DFT results

Crystal & Symmetry & Method & Result \\
\hline
chalcopyrite AgInS$_{2}$ & - & PET-OMAD-S (machine-learned potential) & cell volume V (16 atoms) 382.3 Å³ \\
Ti4AsSiN2 & P-6m2 & PBEsol & cell volume V (Z = 1) 98.56 Å³ \\
rutile MgF$_{2}$ & - & vdW-DF-cx & cell volume V 67.02 Å³; number of formula units Z 2; volume per atom 11.17 Å³ \\
alpha-BeSO$_{4}$ & - & r²SCAN+D4 & cell volume V 136.2 Å³; number of formula units Z 2 \\
Fe2 Mg2 O5 & Cmcm & r²SCAN+U & cell volume V 351.7 Å³; number of atoms in the cell 36 \\
As1 Cs2 Mg2 P1 & P4mm & PBEsol & cell volume V 174.1 Å³; number of formula units Z 1 \\
SrCdO2 & P3121 & r²SCAN & cell volume V 214.8 Å³; number of formula units Z 3; volume per atom 17.90 Å³ \\
cubic TiO$_{2}$ & Fm-3m & PBEsol & cell volume V 109.8 Å³; number of formula units Z 4 \\
Ge1 Mg4 Rh2 Sn1 & P-6m2 & PBEsol & cell volume V 144.8 Å³; number of atoms in the cell 8 \\
Ge3 Ru2 & R-3c & PBEsol & cell volume V (hexagonal axes, 30 atoms) 500.9 Å³ \\
Ge5 Pb1 Sn2 & R3m & PET-MAD-S 1.6 (machine-learned potential) & cell volume V (hexagonal axes) 682.2 Å³; number of formula units Z 3 \\
SiC & P63/mmc & PBEsol & cell volume V 33.33 Å³; number of formula units Z 2 \\
Ba1 Ga2 H2 & P-3m1 & PET-MAD-S 1.6 (machine-learned potential) & cell volume V 87.54 Å³; number of formula units Z 1 \\
Cl6 Rb2 Sb1 & C2/m & r²SCAN & cell volume V (Z = 4) 1073 Å³; volume per atom 29.80 Å³ \\
Sb1 Sn1 & P6/mmm & r²SCAN & cell volume V 56.30 Å³; number of atoms in the cell 2 \\
Ge1 O6 Si2 & C2 & rigid-ion Morse (force field) & cell volume V 247.4 Å³; number of formula units Z 2 \\
Na3PS4 & I-43m & r²SCAN & cell volume V (16 atoms) 339.7 Å³ \\
hcp Co & P63/mmc & MEAM (force field) & cell volume V 22.10 Å³; number of atoms in the cell 2 \\
Al1 As4 B3 & C2/m & r²SCAN+D3(BJ) & cell volume V 500.9 Å³; number of formula units Z 4 \\
Fe4 P12 Pa1 & Im-3 & r²SCAN & cell volume V (34 atoms) 466.5 Å³ \\
Cr1 O4 Sb1 & Cmmm & r²SCAN+U & cell volume V 129.6 Å³; number of formula units Z 2; volume per atom 10.80 Å³ \\
Hf3VC2N2 & P3m1 & PET-OMAD-S (machine-learned potential) & cell volume V (Z = 1) 90.87 Å³; volume per atom 11.36 Å³ \\
alpha-Sn & Fd-3m & PBEsol & cell volume V 279.3 Å³; number of atoms in the cell 8 \\
Te1 Zn1 & - & CHGNet 0.3.0 (machine-learned potential) & cell volume V 237.4 Å³; number of atoms in the cell 8; volume per atom 29.67 Å³ \\